1. MnP-type WP (space group #62): WC near-Fermi-level density of states (DOS, window half-width ≈ 0.2 eV) 0.405 states/eV per atom
2. monoclinic LuGa3O6 (space group #15): r²SCAN atomic volume 11.2 Å^3/atom
3. orthorhombic CoAl4 (space group #65): r²SCAN Co 3d PDOS at EF (states/eV/Co atom) 0.26, Al 3p PDOS at EF (states/eV/Al atom) 0.15
4. orthorhombic Ca4SbNSe (space group #63): r2SCAN+rVV10 elastic modulus c44 29.9 GPa, elastic modulus c55 52.0 GPa, elastic modulus c66 28.8 GPa
5. monoclinic SiS2 (space group #14): DD-RSH-CAM calculated difference between the lowest direct and fundamental band gaps (E_dir − Eg) in DD-RSH-CAM 0.00 eV
6. orthorhombic CaGdPd2As2(010) surface (space group #31): r²SCAN surface energy γ 1.14 J m-2
7. hexagonal TaRuCo (space group #194), pressurized to 9 GPa: SG4 (remark: without LO-TO splitting) highest Γ-point phonon frequency 290 cm-1
8. monoclinic Ag2PdPt3S8 (space group #10), 600 K: r²SCAN frequency at which the normalised accumulated lattice thermal conductivity reaches 50% 34 cm-1, frequency at which the normalised accumulated lattice thermal conductivity reaches 90% 138 cm-1
9. orthorhombic PtGeS (space group #29): r2SCAN shifted to the HSE06 gap calculated blueshift of the absorption onset from the bandgap 0.58 eV, absorption threshold for vertical transitions at α = 10 μm⁻¹ 2.11 eV, α_dir(589 nm) 9.8 per μm, η_max of an ideal 0.5 μm thick solar cell (direct transitions only) 15.1 %
10. tetragonal Ca2OTe (space group #129), 300 K: r²SCAN a-axis lattice thermal conductivity of a single 100 nm grain 4.5 W/m·K, b-axis κph within one 100 nm crystallite 4.5 W/m·K, lattice contribution to the thermal conductivity along c within one grain of size 100 nm 2.7 W/m·K
11. VMn2Al (space group Fm-3m): PBEsol (remark: doubtful) lowest optical-branch frequency at the BZ center (negative for an imaginary mode) 256.6 cm-1
12. gamma-MnO2 (space group C2/m), at 600 K: r2SCAN+U κph ∥ a 17 W/m·K, LTC along the b-axis 40 W/m·K, κ_lat (c axis) 15 W/m·K
13. melt-quenched amorphous silicon-nitrogen-oxygen (40 at.% Si, 40 at.% N and 20 at.% O), N interstitial, averaged over sites, EF = E_VBM, relative to N2 molecules: r²SCAN (remark: the same calculation in HSE06 failed its lab check in oxides; a learned potential made the glass) defect formation energy E_f in the +1 charge state 1.80 eV, defect formation energy E_f in the 0 charge state 2.33 eV, defect formation energy E_f in the -1 charge state 3.15 eV, defect formation energy E_f in the -2 charge state 5.63 eV
14. orthorhombic Ta3MnRu2 (space group #65): r²SCAN density of states at the Fermi level with spin-orbit coupling 0.73 per eV per atom, cohesive energy including spin-orbit coupling 6.62 eV atom⁻¹
15. monoclinic CuFeAlO4 (space group #4): r2SCAN+U occupation n_3d per Cu atom 9.2, occupied Cu 3d band center relative to the valence band maximum -3.42 eV, occupation n_3d per Fe atom 5.7, occupied Fe 3d band center relative to the valence band maximum -5.77 eV, occupation n_3p per Al atom 0.6, occupied Al 3p band center relative to the valence band maximum -4.72 eV
16. rhombohedral Hf (space group #166): r²SCAN mean atoms-in-molecules (AIM) charge on Hf 0.01 e
17. orthorhombic Y2Mo3O12 (space group #32), Mg-for-Y substitution, on the 4c site with fractional coordinates (0.19, 0.5, 0.47): r2SCAN with HSE06 band edges no. of unpaired e⁻ (charge +1) 0.00, no. of unpaired e⁻ (charge 0) 1, no. of unpaired e⁻ (charge -1) 0.00
18. MnCo2Sn4 (space group R-3m): MACE-MPA-0 (machine-learned potential) K0 75 GPa
19. tetragonal ordered Sr0.5Ca0.5O (space group #141), O interstitial, in the growth environment that most promotes this defect: r2SCAN with HSE06 band edges defect formation energy at the valence band maximum (q = 0) 1.68 eV, defect formation energy at the valence band maximum (q = -1) 4.94 eV, defect formation energy at the valence band maximum (q = -2) 7.94 eV
20. hexagonal Na6ZnS4 (space group #186): r²SCAN average QTAIM atomic volume of Na 9.9 Å³, average QTAIM atomic volume of Zn 12.9 Å³, average QTAIM atomic volume of S 39.9 Å³
21. monoclinic ordered Hf0.5Ti0.5O2 (space group #13), 300 K: r²SCAN median free path ℓ of the phonons that carry heat 14 nm, v_median of heat-carrying phonons 3.1 km/s, median lifetime of heat-carrying phonons 4.6 ps
22. YNiPt (space group Imma): r²SCAN elastic modulus c11 246 GPa, elastic modulus c12 89.0 GPa, elastic modulus c13 130 GPa, elastic modulus c22 273 GPa, elastic modulus c23 110 GPa, elastic modulus c33 220 GPa
23. Mo9O26 (space group P2/c): r2SCAN+U distance to the convex hull 0.0 meV atom⁻¹, theoretical density 4.24 g/cm^3
24. monoclinic Rb2LaThS4 (space group #10): r2SCAN+rVV10 electric field gradient Vzz at La 5.55 ×10²¹ V/m², lanthanum electric field gradient (EFG) asymmetry parameter 0.09, absolute value of the nuclear quadrupole coupling constant of lanthanum 27.7 MHz, highest ν_NQR(La) 5.92 MHz, electric field gradient Vzz at Th 10.7 ×10²¹ V/m², thorium electric field gradient (EFG) asymmetry parameter 0.25
25. MnN2Cl2 (space group C2/m): HSE06 calculated direct gap Eg^dir 5.24 eV
26. tetragonal YZrRh2 (space group #123): r²SCAN real permittivity ε′ at 633 nm -1.4, ε″(633 nm) 13
27. hexagonal Ti6AgSn (space group #187): LDA calculated energy band gap 0.00 eV
28. tetragonal ordered BeSe0.5S0.5 (space group #122), valence-band holes: HSE06+SOC thermopower S with 1e+18 carriers/cm³ at 600 K 625 uV/K, thermopower S with 1e+19 carriers/cm³ at 600 K 428 uV/K, thermopower S with 1e+20 carriers/cm³ at 600 K 241 uV/K, thermopower S with 1e+21 carriers/cm³ at 600 K 102 uV/K
29. tetragonal Y5Ir2In (space group #140): r²SCAN electric field gradient Vzz at In -1.10 ×10²¹ V/m², indium electric field gradient (EFG) asymmetry parameter 0.00, absolute value of the nuclear quadrupole coupling constant of indium 20.4 MHz, highest ν_NQR(In) 3.41 MHz
30. NiIrO4 (space group Cmmm): r2SCAN+U solar absorptance of an opaque sample 61 %, VLT (10 nm film) 34 %, bandwidth of hyperbolic dispersion 0.28 eV, interband ε2 averaged over 800–2500 nm 13
31. SrZn2O3 (space group Immm): r²SCAN mean atoms-in-molecules (AIM) charge on Sr 1.60 e, mean atoms-in-molecules (AIM) charge on Zn 1.26 e, mean atoms-in-molecules (AIM) charge on O -1.38 e
32. monoclinic Bi3MnO7 (space group #6): r2SCAN+U (remark: the magnetic order is undecided) net spin moment 0.27 Bohr magnetons per atom